r2SCAN+rVV10 run on silicon phosphide (SiP) (space group C2/m, No. 12) finished: calculated monolayer energy gap = 2.15 eV, calculated monolayer direct band gap = 2.19 eV